Simulation summary

Rh₂CuAl₃ in #123
functional: r2SCAN
main component Vzz of the EFG tensor at Rh: 1.54 ×10²¹ V/m²
quadrupole asymmetry parameter for rhodium: 0.00
main component Vzz of the EFG tensor at Cu: -1.02 ×10²¹ V/m²
quadrupole asymmetry parameter for copper: 0.00
Cu quadrupolar coupling constant CQ (absolute value): 5.42 MHz
highest NQR transition frequency for Cu: 2.71 MHz

LiFeSe4O10 in Pnc2
functional: r2SCAN+U
rms displacement of Se along the a axis at 298 K: 0.094 angstrom
b-axis RMS displacement of Se at 298 K: 0.080 angstrom
√⟨u_c²⟩ of Se at 298 K: 0.085 angstrom
rms displacement of O along the a axis at 298 K: 0.122 angstrom
b-axis RMS displacement of O at 298 K: 0.112 angstrom
√⟨u_c²⟩ of O at 298 K: 0.101 angstrom